Simulation summary

We ran DFT (r2SCAN) on ScHfAl4 [F-43m, #216] and found that its elastic constant (C11) is 253 GPa, its elastic constant (C12) is 41.3 GPa and its elastic constant (C44) is 91.1 GPa.
When Sc6C3Se2 [C2/m, #12] is calculated with DFT (r2SCAN), the elastic constant (C46) is 9.7 GPa.
We ran DFT (r2SCAN) on Ba6ZnRu2O12 [C2/m] and found that its elastic constant (C44) is 41.4 GPa, its elastic constant (C55) is 41.4 GPa, its elastic constant (C66) is 48.1 GPa, its elastic constant (C15) is 0.4 GPa, its elastic constant (C25) is 0.0 GPa and its elastic constant (C35) is 0.0 GPa.
When Y2RuB6 [Pbam, #55] is calculated with DFT (r2SCAN), the elastic constant (C11) is 447 GPa, the elastic constant (C12) is 56.6 GPa, the elastic constant (C13) is 107 GPa, the elastic constant (C22) is 485 GPa, the elastic constant (C23) is 89.1 GPa and the elastic constant (C33) is 413 GPa.
We ran DFT (r2SCAN) on InGe2TaO8 [I-4m2, #119] and found that its elastic constant (C11) is 381 GPa, its elastic constant (C12) is 95.9 GPa, its elastic constant (C13) is 152 GPa, its elastic constant (C33) is 463 GPa, its elastic constant (C44) is 81.1 GPa and its elastic constant (C66) is 43.1 GPa.
We ran r2SCAN+rVV10 on CrPSe3S [C2/m] and found that its elastic constant (C46) is 0.5 GPa.
We ran DFT (r2SCAN) on HfRh5As [P4/mmm, #123] and found that its elastic constant (C11) is 337 GPa, its elastic constant (C12) is 164 GPa, its elastic constant (C13) is 174 GPa, its elastic constant (C33) is 309 GPa, its elastic constant (C44) is 109 GPa and its elastic constant (C66) is 145 GPa.
When Lu4Rh7Ge6 [Im-3m, #229] is calculated with DFT (r2SCAN), the elastic constant (C11) is 261 GPa, the elastic constant (C12) is 104 GPa and the elastic constant (C44) is 98.8 GPa.
When Y3Zn4Ga2 [C2/m] is calculated with DFT (r2SCAN), the elastic constant (C11) is 154 GPa, the elastic constant (C12) is 46.5 GPa, the elastic constant (C13) is 31.9 GPa, the elastic constant (C22) is 174 GPa, the elastic constant (C23) is 46.2 GPa and the elastic constant (C33) is 150 GPa.
We ran DFT (r2SCAN) on La4Ga2Ge5 [P2/m] and found that its elastic constant (C44) is 56.6 GPa, its elastic constant (C55) is 44.5 GPa, its elastic constant (C66) is 59.9 GPa, its elastic constant (C15) is 1.7 GPa, its elastic constant (C25) is -4.7 GPa and its elastic constant (C35) is 1.5 GPa.
We ran DFT (r2SCAN) on SrRh2(SeO3)4 [P2/m] and found that its elastic constant (C44) is 31.1 GPa, its elastic constant (C55) is 45.4 GPa, its elastic constant (C66) is 23.3 GPa, its elastic constant (C15) is -10.3 GPa, its elastic constant (C25) is 3.9 GPa and its elastic constant (C35) is 4.5 GPa.
When K2MnP2S6 [P2_1/c, #14] is calculated with r2SCAN+rVV10, the elastic constant (C11) is 83.8 GPa, the elastic constant (C12) is 11.7 GPa, the elastic constant (C13) is 11.9 GPa, the elastic constant (C22) is 33.7 GPa, the elastic constant (C23) is 14.6 GPa and the elastic constant (C33) is 24.7 GPa.
When La4GeSi3 [Cm, #8] is calculated with DFT (r2SCAN), the elastic constant (C11) is 85.8 GPa, the elastic constant (C12) is 40.8 GPa, the elastic constant (C13) is 40.8 GPa, the elastic constant (C22) is 116 GPa, the elastic constant (C23) is 52.2 GPa and the elastic constant (C33) is 134 GPa.
We ran DFT (r2SCAN) on ScHfPd2Al4 [Amm2, #38] and found that its elastic constant (C11) is 179 GPa, its elastic constant (C12) is 106 GPa, its elastic constant (C13) is 80.6 GPa, its elastic constant (C22) is 232 GPa, its elastic constant (C23) is 67.1 GPa and its elastic constant (C33) is 245 GPa.
We ran r2SCAN+U on CuCrF6 [R-3, #148] and found that its elastic constant (C11) is 104 GPa, its elastic constant (C12) is 0.0 GPa, its elastic constant (C13) is 49.3 GPa, its elastic constant (C33) is 148 GPa, its elastic constant (C44) is 75.1 GPa and its elastic constant (C14) is -31.8 GPa.
We ran DFT (r2SCAN) on ScPt2Au [P4/mmm, #123] and found that its elastic constant (C11) is 279 GPa, its elastic constant (C12) is 152 GPa, its elastic constant (C13) is 153 GPa, its elastic constant (C33) is 295 GPa, its elastic constant (C44) is 95.3 GPa and its elastic constant (C66) is 104 GPa.
When SrZn(SO4)2 [R-3, #148] is calculated with DFT (r2SCAN), the elastic constant (C11) is 136 GPa, the elastic constant (C12) is 48.1 GPa, the elastic constant (C13) is 43.3 GPa, the elastic constant (C33) is 85.3 GPa, the elastic constant (C44) is 39.1 GPa and the elastic constant (C14) is 6.5 GPa.
We ran r2SCAN+rVV10 and r2SCAN on TiGeSe4 [Cmc21] and found that its elastic constant (C44) is 17.5 GPa, its elastic constant (C55) is 29.1 GPa and its elastic constant (C66) is 15.6 GPa.
We ran DFT (r2SCAN) on ScCo2Ni4 [I4/mmm] and found that its elastic constant (C11) is 247 GPa, its elastic constant (C12) is 164 GPa, its elastic constant (C13) is 108 GPa, its elastic constant (C33) is 331 GPa, its elastic constant (C44) is 64.1 GPa and its elastic constant (C66) is 86.3 GPa.
We ran DFT (r2SCAN) on Ni2RuPdAl4 [R-3m, #166] and found that its elastic constant (C11) is 304 GPa, its elastic constant (C12) is 142 GPa, its elastic constant (C13) is 108 GPa, its elastic constant (C33) is 317 GPa, its elastic constant (C44) is 34.5 GPa and its elastic constant (C14) is -53.5 GPa.
We ran DFT (r2SCAN) on orthorhombic Gd2TiO5 and found that its elastic constant (C44) is 77.5 GPa, its elastic constant (C55) is 43.6 GPa and its elastic constant (C66) is 69.7 GPa.
When Mn3Rh4Zn [Pmmm, #47] is calculated with DFT (r2SCAN), the elastic constant (C44) is 61.9 GPa, the elastic constant (C55) is 107 GPa and the elastic constant (C66) is 105 GPa.
When CaIn2Ga [P4/mmm] is calculated with DFT (r2SCAN), the elastic constant (C11) is 81.1 GPa, the elastic constant (C12) is 29.7 GPa, the elastic constant (C13) is 27.7 GPa, the elastic constant (C33) is 70.6 GPa, the elastic constant (C44) is 31.1 GPa and the elastic constant (C66) is 31.4 GPa.
When TiSi2 [Pnma] is calculated with DFT (r2SCAN), the elastic constant (C11) is 193 GPa, the elastic constant (C12) is 97.7 GPa, the elastic constant (C13) is 28.8 GPa, the elastic constant (C22) is 284 GPa, the elastic constant (C23) is 58.2 GPa and the elastic constant (C33) is 269 GPa.
We ran r2SCAN+rVV10 and r2SCAN on HgZnTe2 [Pmn2_1, #31] and found that its elastic constant (C11) is 70.7 GPa, its elastic constant (C12) is 39.2 GPa, its elastic constant (C13) is 28.4 GPa, its elastic constant (C22) is 73.8 GPa, its elastic constant (C23) is 27.9 GPa and its elastic constant (C33) is 86.6 GPa.
When MnPtCu2 [I4/mmm, #139] is calculated with DFT (r2SCAN), the elastic constant (C11) is 220 GPa, the elastic constant (C12) is 147 GPa, the elastic constant (C13) is 140 GPa, the elastic constant (C33) is 210 GPa, the elastic constant (C44) is 92.1 GPa and the elastic constant (C66) is 91.2 GPa.
When NiCo2Te4 [C2/m] is calculated with DFT (r2SCAN), the elastic constant (C44) is 50.2 GPa, the elastic constant (C55) is 42.3 GPa, the elastic constant (C66) is 36.4 GPa, the elastic constant (C15) is -14.6 GPa, the elastic constant (C25) is 4.6 GPa and the elastic constant (C35) is -7.2 GPa.
When Na3POS3 [Cmc2_1, #36] is calculated with DFT (r2SCAN), the elastic constant (C11) is 57.1 GPa, the elastic constant (C12) is 14.5 GPa, the elastic constant (C13) is 19.3 GPa, the elastic constant (C22) is 55.3 GPa, the elastic constant (C23) is 16.6 GPa and the elastic constant (C33) is 56.2 GPa.
We ran DFT (r2SCAN) on W6MoCr [Cmmm] and found that its elastic constant (C11) is 528 GPa, its elastic constant (C12) is 187 GPa, its elastic constant (C13) is 187 GPa, its elastic constant (C22) is 496 GPa, its elastic constant (C23) is 214 GPa and its elastic constant (C33) is 491 GPa.
We ran DFT (r2SCAN) on Co2Ni [C2/m, #12] and found that its elastic constant (C44) is 70.5 GPa, its elastic constant (C55) is 120 GPa, its elastic constant (C66) is 78.8 GPa, its elastic constant (C15) is -29.0 GPa, its elastic constant (C25) is 16.9 GPa and its elastic constant (C35) is 0.4 GPa.
When Ca2Si5N8 [Cc, #9] is calculated with DFT (r2SCAN), the elastic constant (C46) is -6.0 GPa.
When PdAuV2S4 [P-3m1, #164] is calculated with DFT (r2SCAN), the elastic constant (C11) is 125 GPa, the elastic constant (C12) is 15.8 GPa, the elastic constant (C13) is 61.5 GPa, the elastic constant (C33) is 422 GPa, the elastic constant (C44) is 31.0 GPa and the elastic constant (C14) is 0.2 GPa.